Simulation summary

* ScNiRuGa in F-43m: r2SCAN interband ε_2 at 3 eV 17, interband ε_2 at 5 eV 15